{"compound": "SrCoRuO₅", "space_group": "C2/c", "method": "r²SCAN+U", "volume of the conventional unit cell [Å³]": 412.2, "number of formula units Z": 4}
{"compound": "ZnNiPt₂O₆", "space_group": "Cmmm", "method": "r²SCAN+U", "volume of the conventional unit cell [Å³]": 212.2, "number of atoms in the cell": 20}
{"compound": "TiRu₂IrAl₂", "space_group": "Cmmm", "method": "GGA-PBEsol", "volume of the conventional unit cell (12 atoms) [Å³]": 162.8, "volume per atom [Å³]": 13.57}
{"compound": "SnS", "space_group": "Pm-3m", "method": "HSE", "volume of the conventional unit cell (Z = 1) [Å³]": 43.66}
{"compound": "Mo₄Cr₅", "space_group": "I4/mmm", "method": "r²SCAN", "volume of the conventional unit cell [Å³]": 240.7, "number of atoms in the cell": 18, "volume per atom [Å³]": 13.37}
{"compound": "HfTaAl2", "space_group": "P3m1", "method": "PET-MAD-S 1.6 (machine-learned potential)", "volume of the conventional unit cell (Z = 3) [Å³]": 216.3}
{"compound": "CoHfS₃", "space_group": "P2₁/m", "method": "r²SCAN+rVV10", "volume of the conventional unit cell [Å³]": 208.7, "number of formula units Z": 2, "volume per atom [Å³]": 20.87}
{"compound": "La₂FeAlO₆", "space_group": "Fm3̄m", "method": "PBEsol+U", "volume of the conventional unit cell (40 atoms) [Å³]": 452.6}
{"compound": "BaDy₂MnO₅", "space_group": "Pnma", "method": "r²SCAN+U", "volume of the conventional unit cell [Å³]": 508.0, "number of formula units Z": 4}
{"compound": "TaAuAg", "space_group": "P4/nmm", "method": "r²SCAN", "volume of the conventional unit cell (Z = 2) [Å³]": 104.6, "volume per atom [Å³]": 17.44}
{"compound": "CsZr₂Cl₉", "space_group": "P6̄m2", "method": "GGA-PBE", "volume of the conventional unit cell [Å³]": 454.6, "number of formula units Z": 1}
{"compound": "BaSr₃O₄", "space_group": "Cmmm", "method": "mBEEF", "volume of the conventional unit cell [Å³]": 295.9, "number of formula units Z": 2}